| Compound | Space group | Functional | Result |
|---|---|---|---|
| Y4CoCuS2 | Amm2, no. 38 | PBEsol | unit cell volume 324.8 Å³; number of atoms in the cell 16 |
| delafossite AgInO2 | R-3m | PBE | unit-cell volume (hexagonal axes) 184.4 Å³; number of formula units Z 3 |
| YGa3O6 | R3, no. 146 | r²SCAN | unit cell volume (hexagonal axes, 30 atoms) 320.8 Å³ |
| AuIn2SbTe2 | I-4m2, no. 119 | rev-vdW-DF2 | conventional cell volume (12 atoms) 423.5 Å³ |
| Pd2PtNiSi4 | Pm, no. 6 | SevenNet-0 (machine-learned potential) | cell volume V 115.7 Å³; number of atoms in the cell 8; volume per atom 14.46 Å³ |
| KTaO3 | Pm-3m, no. 221 | LAK | conventional cell volume (Z = 1) 64.30 Å³; volume per atom 12.86 Å³ |
| Rb2TlAgS2 | C2, no. 5 | r²SCAN | cell volume V 818.9 Å³; number of atoms in the cell 24 |
| K2TcI2Cl4 | C2/m, no. 12 | r2SCAN+rVV10 | unit cell volume (18 atoms) 548.1 Å³ |
| CoWP | Pnma, no. 62 | PBE | unit cell volume (Z = 4) 146.5 Å³ |
| LaOs2Cd2C | P4/mmm, no. 123 | PET-OMAD-S (machine-learned potential) | unit cell volume (6 atoms) 105.6 Å³; volume per atom 17.60 Å³ |
| Ca7PtTa16O48 | I4/mmm, no. 139 | r2SCANh | unit cell volume (Z = 2) 1846 Å³; volume per atom 12.82 Å³ |
| Sc3As2Se | P-3m1, no. 164 | r2SCAN+rVV10 | unit-cell volume 121.9 Å³; number of formula units Z 1 |
| TiNi4H | P4/mmm, no. 123 | r²SCAN | volume of the unit cell 232.3 Å³; number of formula units Z 4 |
| Zr4GaN2 | Cmcm, no. 63 | r²SCAN | cell volume 438.2 Å³; number of atoms in the cell 28 |
| ScRh6Si4 | P-6m2 | r²SCAN | unit-cell volume 154.7 Å³; number of atoms in the cell 11 |
| Ag2GeSSe2 | Cmc2_1, no. 36 | PET-OMAD-S (machine-learned potential) | unit cell volume 565.0 Å³; number of atoms in the cell 24 |
| ordered Hf0.125Zr0.875Si | Cm, no. 8 | PBEsol | unit cell volume (32 atoms) 551.3 Å³; volume per atom 17.23 Å³ |
| Ce | Im-3m, no. 229 | PBEsol | conventional cell volume 49.03 Å³; number of atoms in the cell 2; volume per atom 24.51 Å³ |
| ThAl4C4 | I4/m | r2SCANh | unit cell volume 224.3 Å³; number of atoms in the cell 18 |
| Sr2GdNbO6 | P21/c | r²SCAN | unit cell volume 286.8 Å³; number of formula units Z 2 |
| CrNi3Rh4 | Pmma, no. 51 | r²SCAN | unit-cell volume 201.8 Å³; number of atoms in the cell 16; volume per atom 12.61 Å³ |
| Tl3SbS3 | R3m | r2SCAN+rVV10 | cell volume V (hexagonal axes) 580.6 Å³; number of atoms in the cell 21 |
| WPt4SSe9 | P3m1, no. 156 | rev-vdW-DF2 | unit cell volume 312.9 Å³; number of atoms in the cell 15; volume per atom 20.86 Å³ |
| chalcopyrite ZnGeP2 | - | r2SCAN+rVV10 | conventional cell volume (16 atoms) 315.4 Å³ |